When HfCoRu2C (space group P4/mmm) is calculated with r²SCAN, the volume magnetization μ_0M is 0.21 T and the Fermi-level spin polarization is -45 %. When amorphous 60SiO2·40CaO is calculated with r²SCAN+rVV10 (remark: a learned potential made the glass), the high-frequency dielectric constant is 2.61 and the ε_s is 8.17. We ran r²SCAN+rVV10 on Sb3O4F (space group Cc) and found that its Sb–O nearest-neighbor distance is 1.96 Å and its Sb–F nearest-neighbor distance is 2.05 Å. We ran r²SCAN on Nd2Ni2Cd (space group P4/mbm) and found that its spectral width of the hyperbolic regime is 0.00 eV and its average imaginary part of the interband relative permittivity (800–2500 nm) is 48. When CdZn2Te3 (space group Cc) is calculated with GGA-PBEsol (remark: without LO-TO splitting), the highest-frequency Γ mode without LO–TO splitting is 183 1/cm. We ran r²SCAN on the (0001) surface of IrZn2Ge (space group P63/mmc) (12.3 Å film) and found that its workfunction is 3.9 eV. When HfSnO4 (space group Cmmm) is calculated with HSE, the calculated minimum direct band gap is 4.11 eV and the calculated energy gap including spin-orbit interaction is 4.12 eV. We ran r²SCAN on AuSb (space group Fm-3m) and found that its number of 5d electrons per gold atom in filled states is 9.6, its gold 5d band centre (filled states only, Fermi level at zero) is -4.88 eV, its number of 5s electrons per antimony atom in filled states is 1.9, its antimony 5s band centre (filled states only, Fermi level at zero) is -9.31 eV, its number of 5p electrons per antimony atom in filled states is 3.4 and its antimony 5p band centre (filled states only, Fermi level at zero) is -3.48 eV. We ran r²SCAN on LaIr3Zn2 (space group P6/mmm) and found that its Ir–Zn nearest-neighbor distance is 2.55 Å and its La–Zn nearest-neighbor distance is 3.16 Å. We ran r²SCAN+rVV10 on frankdicksonite (barium difluoride) and found that its bulk elastic modulus is 64 GPa. In the lab, BaF2 (Fm-3m) shows a bulk modulus of 58.4 GPa. When Pnma SrIn2O4(001) on F-43m SiGe(110) is calculated with r²SCAN+rVV10, the work of separation is 1.71 J m-2, the closest atomic contact across the interface is 1.68 Å and the interface dipole is -0.86 eV. When InTi4S8 (space group R-3m) is calculated with r²SCAN, the number of 5s electrons per indium atom in filled states is 1.5, the indium 5s band centre (filled states only, Fermi level at zero) is -4.05 eV, the number of 5p electrons per indium atom in filled states is 1.2, the number of 3d electrons per titanium atom in filled states is 2.7, the titanium 3d band centre (filled states only, Fermi level at zero) is -3.49 eV and the number of 3p electrons per sulfur atom in filled states is 4.6. We ran HSE on In2GaCrBr6 (space group R-3) and found that its largest sphere-integrated Cr moment magnitude is 3.01 μ_B. We ran SevenNet-0+D3(BJ) (machine-learned potential) on Rb2CsNbO4 (space group I-42m) and found that its average volume per atom is 25 A^3/atom. We ran r²SCAN on ThCo2Ge2 (space group I4/mmm) and found that its average volume per atom is 17 A^3/atom. When CsCuIrBr6 (space group C2) is calculated with r²SCAN+rVV10 shifted to the HSE06 gap, the refractive index n (λ → ∞) is 2.11, the electronic part of the relative permittivity (ε_el) is 4.47, the n(589 nm) is 2.03, the long-wavelength refractive-index anisotropy is 0.287, the optical anisotropy Δn (589 nm) is 0.192 and the optical absorption edge at 1 μm⁻¹ (direct transitions only) is 1.47 eV. We ran r²SCAN on SrPdCuSbAs (space group P4/nmm) and found that its bare plasma frequency ω_pl is 3.94 eV, its v_F,rms is 6.89 ×10⁵ m/s, its ρ_0 × λ is 22.5 ×10⁻¹⁶ Ω m², its min. plasma freq. is 2.54 eV, its maximum Drude plasma frequency is 4.48 eV and its resistivity–mean free path product along the best axis is 17.4 ×10⁻¹⁶ Ω m². We ran r²SCAN+U on Mn3O5F (space group C2/m) and found that its Mn–O nearest-neighbor distance is 1.87 Å and its Mn–F nearest-neighbor distance is 2.00 Å. When a Zr interstitial (Zr_i) in NASICON-type SrZr4(PO4)6 is calculated with DD-RSH-CAM (remark: further charges may be stable), the (+1/0) thermodynamic transition level above the valence band edge is 7.71 eV and the (+1/0) thermodynamic transition level below the conduction band edge is 1.33 eV. We ran GFN1-xTB (tight binding) on V3C2N (space group Immm) (+1.5% biaxial strain in the (001) plane) and found that its average volume per atom is 9 A^3/atom. We ran PBEsol+DMFT on FeRu6Zn (space group P4/mmm) and found that its long-time d-shell moment in the paramagnet (maximum over sites) is 0.557 μ_B, its maximum equal-time d-shell moment is 1.972 μ_B and its m*/m_band is 1.327. We ran r²SCAN+rVV10 on a P-6m2 MoP(10-11)/P-31c Ti3O(0001) junction and found that its work of separation is 4.72 J m-2, its closest atomic contact across the interface is 2.45 Å and its contact potential difference (CPD) is 0.03 eV. We ran HISS on tetragonal yttrium dicarbide (+2% [110] uniaxial strain) and found that its electronic density of states near the Fermi level (within about 0.2 eV) is 0.217 states/eV per atom, its average Fermi velocity is 10.71 10⁵ m/s, its ΔE vs. the undeformed cell is 3.377 meV per atom and its stress along the uniaxial loading direction (positive for tension) is 3.765 GPa. We ran r²SCAN+rVV10 on C15H14BrNO4 (space group P1) and found that its elastic stiffness C44 is 9.8 GPa, its elastic stiffness C55 is 7.9 GPa, its elastic stiffness C66 is 9.3 GPa, its elastic stiffness C14 is 1.6 GPa, its elastic stiffness C15 is -3.1 GPa and its elastic stiffness C16 is 0.6 GPa. We ran r²SCAN+DMFT at 600 K with a fixed double counting on Zr2IrAl3 (space group P63/mmc) and found that its magnetic-ion character at the poorer band edge in DMFT, set to 0 if gapless or if a wide band determines the gap is 0.00 %. When HgZn4Te5 (space group I-4m2) (P = 8 GPa) is calculated with HSE, the calculated VBM–CBM gap is 2.1 eV. We ran r²SCAN on vanadia (space group C2/m) and found that its static dielectric constant is 16. Experimentally, V2O5 (Pmmn) has a static permittivity of 13.84. When Ba4Sb2SiSe11 (space group Cmc21) is calculated with r²SCAN+rVV10, the electron effective mass m_n* (density of states) is 1.3 m_0, the N_C (300 K) is 3.6e+19 per cm³, the gap to the next-higher conduction band is 0.00 eV, the hole effective mass m_p* is 1.0 m_0, the m_dh* is 1.4 m_0 and the 300 K effective density of valence-band states N_V is 4.1e+19 per cm³. When Pt2SnTe3 (space group C2/m) is calculated with r²SCAN, the modulus of rigidity is 23 GPa and the Young's modulus is 59 GPa. When ScZrTi2N4 (space group P2/m) is calculated with r²SCAN, the reflection dip wavelength λ_dip is 420 nm and the reflectivity at the bottom of the spectral dip is 14 %. When Al on the Cu site (Al_Cu) in cuprous aluminum tetrabromide (space group P-42c) is calculated with HSE (remark: further charges may be stable), the (+2/0) thermodynamic transition level above the valence band edge is 1.55 eV and the (+2/0) thermodynamic transition level below the conduction band edge is 2.44 eV. When a vanadium-for-Ge substitution in Ag2BeGeSe4 (space group I-4) is calculated with r²SCAN with HSE06 band edges, the no. of unpaired electrons for defect charge +1 is 0.00, the no. of unpaired electrons for defect charge 0 is 1 and the no. of unpaired electrons for defect charge -1 is 2.